formula & symmetry & method & cell volume [Å³] & number of atoms in the cell \\
\hline
TaMoN$_{2}$ & P$\bar{3}$m1 & LDA & 40.03 & 4 \\